Computed values

1. ScFeOs (Imma): r2SCAN unit cell volume (12 atoms) 188.3 Å³